Simulation summary

Crystal & Space group & Functional & Result \\
\hline
RuPdSi2 & P21 & PET-OMat-S (machine-learned potential) & unit cell volume 107.9 Å³; number of formula units Z 2 \\
cubic NbOsBi & F$\bar{4}$3m, cubic & r²SCAN & volume of the conventional unit cell (12 atoms) 252.0 Å³ \\
face-centered cubic columbium & - & GGA-PBE & unit cell volume 74.61 Å³; number of atoms in the cell 4 \\
La2PdAl6 & P-3m1 & GGA-PBEsol & unit cell volume (Z = 1) 181.7 Å³ \\
orthorhombic V$_2$Ni & Fmmm, orthorhombic & LDA & unit-cell volume (12 atoms) 138.5 Å³ \\
orthorhombic Mo$_2$CoNi & Pmm2, orthorhombic & GGA-PBEsol & unit cell volume (4 atoms) 50.31 Å³ \\
rhombohedral NaAgSn$_2$Te$_4$ & R$\bar{3}$m, rhombohedral & r²SCAN+rVV10 & volume of the conventional unit cell (hexagonal axes) 690.5 Å³; number of atoms in the cell 24 \\
tetragonal Zr$_2$Ir$_2$CoNiAl$_2$ & P$\bar{4}$m2, tetragonal & PET-OMat-S (machine-learned potential) & cell volume V 122.5 Å³; number of formula units Z 1; volume per atom 15.31 Å³ \\
hexagonal ScBN$_2$ & P$\bar{6}$2m, hexagonal & rev-vdW-DF2 & conventional cell volume (12 atoms) 128.3 Å³ \\
orthorhombic TiAlMo$_5$ & Fmm2, orthorhombic & MACE-MPA-0 (machine-learned potential) & conventional cell volume 439.4 Å³; number of formula units Z 4 \\
tetragonal SrAu$_2$O$_2$ & I4$_1$/amd, tetragonal & r²SCAN & volume of the conventional unit cell 350.4 Å³; number of formula units Z 4 \\
monoclinic TiNbRe$_2$ & C2/m, monoclinic & LAK & unit-cell volume (8 atoms) 128.8 Å³; volume per atom 16.10 Å³ \\
tetragonal RbLaMg$_2$O$_4$ & P4/mmm, tetragonal & MACE-MPA-0 (machine-learned potential) & volume of the unit cell 129.3 Å³; number of atoms in the cell 8 \\
InGaAl2S6 & P-3m1 & LDA & cell volume (10 atoms) 194.7 Å³ \\
triclinic Ag$_2$Sn$_3$GeAs$_6$ & P1, triclinic & MACE-MPA-0 (machine-learned potential) & conventional cell volume 330.2 Å³; number of atoms in the cell 12; volume per atom 27.51 Å³ \\
tetragonal PtPd$_6$Cd & P4/mmm, tetragonal & r²SCAN & conventional cell volume (8 atoms) 123.8 Å³ \\
orthorhombic V$_2$BeAl$_4$Si & Pmm2, orthorhombic & GGA-PBE & volume of the unit cell (Z = 1) 108.2 Å³ \\
tetragonal Al$_4$SnSiTe$_2$ & I$\bar{4}$, tetragonal & GGA-PBEsol & unit cell volume 448.9 Å³; number of formula units Z 2; volume per atom 28.06 Å³ \\
orthorhombic ZrTi$_2$C & Cmcm, orthorhombic & r²SCAN & conventional cell volume 1743 Å³; number of atoms in the cell 112; volume per atom 15.56 Å³ \\
trigonal ScZrN & P3m1, trigonal & r²SCAN & unit cell volume 48.75 Å³; number of atoms in the cell 3 \\
orthorhombic Au$_4$NiIn$_2$Sn & Pmm2, orthorhombic & GGA-PBE & unit cell volume 162.7 Å³; number of formula units Z 1; volume per atom 20.33 Å³ \\
monoclinic C$_{12}$H$_{10}$N$_2$S$_2$ & P2$_1$, monoclinic & r²SCAN+rVV10 & cell volume V 559.0 Å³; number of atoms in the cell 52; volume per atom 10.75 Å³ \\
monoclinic Li$_3$Fe$_3$SbO$_8$ & C2/m, monoclinic & r²SCAN+U & conventional cell volume (30 atoms) 311.7 Å³ \\
monoclinic Sn$_6$SSe$_2$Te$_3$ & C2/m, monoclinic & PET-OMAD-S (machine-learned potential) & conventional cell volume (Z = 2) 674.0 Å³ \\
rhombohedral Co$_8$Ge & R$\bar{3}$, rhombohedral & r²SCAN & cell volume V (hexagonal axes) 303.5 Å³; number of atoms in the cell 27; volume per atom 11.24 Å³ \\
trigonal Rb$_3$V$_3$O$_8$ & P$\bar{3}$m1, trigonal & r²SCAN+U & cell volume V 220.8 Å³; number of formula units Z 1 \\
monoclinic Cu$_2$CdGeTeS$_3$ & Cm, monoclinic & r²SCAN+rVV10 & cell volume V (16 atoms) 343.5 Å³ \\
monoclinic CaCdBi$_2$S$_4$Br$_2$ & C2/m, monoclinic & r²SCAN+rVV10 & volume of the unit cell 517.4 Å³; number of formula units Z 2 \\
orthorhombic NaBiS$_2$ (sodium bismuth disulfide) & Fdd2, orthorhombic & PET-MAD-S 1.6 (machine-learned potential) & unit cell volume (32 atoms) 765.0 Å³; volume per atom 23.91 Å³ \\
tetragonal Dy$_2$O$_2$Te (dysprosium oxide telluride) & I4/mmm, tetragonal & GGA-PBE & volume of the conventional unit cell 198.1 Å³; number of atoms in the cell 10; volume per atom 19.81 Å³ \\
CsNa2As & Fm-3m & SCAN+rVV10 & unit-cell volume 446.0 Å³; number of formula units Z 4 \\
rhombohedral MgPb$_4$Se$_2$Te$_3$ & R3m, rhombohedral & r²SCAN & unit cell volume (hexagonal axes, 30 atoms) 1216 Å³ \\